Calculated properties

| compound | symmetry | system | theory | remark | result |
|---|---|---|---|---|---|
| BaRuB₂O₆ | R3̄c | - | DFT-r2SCAN | - | mean Bader basin volume (Ba) 24.1 Å³; mean Bader basin volume (Ru) 10.7 Å³; mean Bader basin volume (B) 1.7 Å³; mean Bader basin volume (O) 14.2 Å³ |
| Na5AuCl4 | I4/mmm | - | r²SCAN+rVV10 | - | electron mass (in the ab plane) 0.32 m_e |
| URhTlS₃ | Cmcm | - | DFT-r2SCAN | - | states at the Fermi level per eV per atom of its element (Tl 6s) 0.012; states at the Fermi level per eV per atom of its element (Tl 6p) 0.087; states at the Fermi level per eV per atom of its element (Rh 4d) 0.70; states at the Fermi level per eV per atom of its element (U 6d) 0.14; states at the Fermi level per eV per atom of its element (U 5f) 1.39; states at the Fermi level per eV per atom of its element (S 3p) 0.14 |
| Cu₂Pd₃Ba | P6/mmm | - | DFT-r2SCAN | - | interband ε2 (3 eV) 11; interband ε2 (5 eV) 6.3 |
| WZrO₄ | I4₁/amd | - | r²SCAN+U | - | rms displacement along one axis at 0 K (Zr) 0.032 Å; rms displacement along one axis at 0 K (W) 0.025 Å; rms displacement along one axis at 0 K (O) 0.050 Å |
| Sn₂CaS₅ | P1̄ | - | r²SCAN+rVV10 | - | electron mass (at 20° from the normal to the ac plane) 0.25 m_e; electron mass (at 13° from [1−1−1]) 0.39 m_e; electron mass (at 15° from [101]) 0.49 m_e |
| BiIn₂Au₃ | Cmcm | - | DFT-r2SCAN | - | resistivity times mean free path along worst axis 18.6 ×10⁻¹⁶ Ω m² |
| vertical ZrS₂/phosphorene heterostructure of monolayers | - | - | r²SCAN+rVV10 | unreliable, as it has next to no gap | binding energy 16.4 meV/Å²; spacing 3.39 Å; interface dipole 0.121 eV |
| PdBaF₄ | I4/mcm | - | r²SCAN+SOC | The undoped crystal's own electrons and holes change the coefficient by 10 μV/K or more up to 10¹⁸ per cm³ at 900 K, and the second set's often at heavier doping and lower temperature too. Those values hang on the gap, and on giving electrons and holes the same relaxation time. r2SCAN usually makes a gap too narrow. HSE06 gives these bands a gap of 3.75 eV; The holes are so heavy that they may hop rather than move in bands, which the calculation assumes | undoped Seebeck coefficient with scattering by density of states (900 K) -1027 μV/K |
| CaTlAsCl₆ | P312 | - | r²SCAN+rVV10 shifted to the HSE06 gap | - | onset of direct absorption at 1 per μm 4.05 eV; theoretical onset above band gap 0.36 eV; onset of direct absorption at 10 per μm 4.14 eV; direct absorption at 589 nm 0.00 per μm; efficiency of an ideal solar cell 0.5 μm thick by direct absorption 0.0 % |
| Ho₂SrS₄ | Pnma | - | DFT-r2SCAN | - | elastic constant (C44) 43.3 GPa; elastic constant (C55) 27.9 GPa; elastic constant (C66) 32.8 GPa |
| CaMgAu2Ga2 | P-3m1 | - | DFT-r2SCAN | - | wavelength (dip in reflectance) 460 nm; reflectance (dip in reflectance) 45 % |
| chalcopyrite zinc tin nitride | - | - | DFT-r2SCAN | - | largest longitudinal e 0.57 C/m²; largest longitudinal d 2.8 pC/N; largest shear d 5.2 pC/N; size of hydrostatic d 0.0 pC/N; largest longitudinal g 22.8 mV m/N; largest thickness coupling k2 0.9 % |
| Nd2Co3Ge5 | Ibam | - | DFT-r2SCAN | - | formation energy -0.53 eV/atom |
| Be₂YCsF₈ | R32 | - | DFT-r2SCAN | - | field gradient Vzz (Be) -0.40 ×10²¹ V/m²; field gradient's asymmetry (Be) 0.00; quadrupole coupling size (Be) 0.510 MHz; highest NQR line (Be) 0.255 MHz |
| Ga₂ZnBa₈ | C2/m | - | DFT-r2SCAN | - | density of states within about 0.4 eV of the Fermi level 0.955 states/eV per atom; shear modulus (Hill average) 8.44 GPa; Young's modulus (Hill average) 20.97 GPa; Poisson's ratio (Hill average) 0.242; longitudinal speed of sound in a polycrystal 2.338 km/s; transverse speed of sound in a polycrystal 1.365 km/s |
| CuTe (001) on CdZnTe₂ (001) [zincblende (100)] | - | - | r²SCAN+rVV10 | - | shortest distance across 3.23 Å; interface dipole -0.44 eV |
| Ba₂OTe (100) | P4/nmm | Ba₂OTe termination above Ba₂OTe | r²SCAN+rVV10 | - | outer atoms move out from slab middle (O) -0.10 Å; outer atoms move out from slab middle (Te) -0.12 Å |
| GaZnIrTi | F4̄3m | - | DFT-r2SCAN | - | nearest neighbours (Ir–Ga) 2.65 Å; nearest neighbours (Ti–Ir) 2.65 Å; nearest neighbours (Ti–Zn) 2.65 Å |
| VMnRb₂S₄ | Fddd | - | r²SCAN+rVV10 | - | net magnetic moment 0.00 μB/atom |
| Pb₂Ti₆O (0001) | P3̄m1 | a half-occupied layer of O termination above Pb | DFT-r2SCAN | - | outer atoms move out from slab middle (O) -0.35 Å |
| Al₆TaHf | P4/mmm | - | DFT-r2SCAN | - | colour CIELAB (L*) 77; colour CIELAB (a*) 0.00; colour CIELAB (b*) -5; colour CIELAB (C*) 5 |
| Tl2Mn2InSe6 | C2/m | - | r²SCAN+rVV10 | - | resistivity times mean free path along worst axis 95.7 ×10⁻¹⁶ Ω m²; spin polarisation of current 94 % |
| ZnN₂H₆Se₄ | P2₁ | - | HSE06+SOC | - | undoped conductivity over relaxation time (900 K) 0.00018 ×10¹⁸ per Ω m s |
| HgTeO₃ (mercuric tellurite) | P1̄ | - | DFT-r2SCAN | - | electrons per atom (filled shells, Hg 5d) 9.8; band centre from the valence band top (filled shells, Hg 5d) -5.10 eV; electrons per atom (filled shells, Te 5s) 1.3; band centre from the valence band top (filled shells, Te 5s) -8.05 eV; electrons per atom (filled shells, Te 5p) 1.9; band centre from the valence band top (filled shells, Te 5p) -3.95 eV |
| Pt4Pd5Zn4 | - | (110) film, about 14 Å thick (on the ordered crystal's own axes) | DFT-HSE06 | - | density of states within about 0.2 eV of the Fermi level 0.382 states/eV per atom |
| TaN (101̄0) [P6̄2m] on AlGaAs₂ (112) [zincblende (110)] | - | - | r²SCAN+rVV10 | - | shortest distance across 1.89 Å; interface dipole 0.149 eV |
| C₁₂H₉Ag₃As₂N₂O₁₂ | P1̄ | - | r²SCAN+rVV10 shifted to the HSE06 gap | - | refractive index at long wavelengths 1.89; electronic permittivity 3.59; refractive index at 589 nm 1.99; birefringence at long wavelengths 0.343; birefringence at 589 nm 0.435; onset of direct absorption at 1 per μm 2.38 eV |
| HgY₂I₆ | P3̄1m | - | r²SCAN+rVV10 | - | energy above hull 86 meV/atom; cohesive energy 3.37 eV/atom; density 4.41 g/cm³; formation energy with spin-orbit coupling -1.331 eV/atom |
| MnAsO₄·H₂O | C2/c | T/K = 300 | r²SCAN+U | - | lattice thermal conductivity within one 100 nm grain (a) 5.4 W/(m K); lattice thermal conductivity within one 100 nm grain (b) 5.4 W/(m K); lattice thermal conductivity within one 100 nm grain (c) 4.0 W/(m K) |
| Ga₃Pd₂Mg₂ | C2/m | in the Mg₂Ni₂Ga₃ lattice | DFT-PBEsol | - | density of states within about 0.2 eV of the Fermi level 0.313 states/eV per atom |
| Zn₃PI₃ | Pm | - | TASK | - | hole mass (harmonic mean over directions) 0.481 m_e |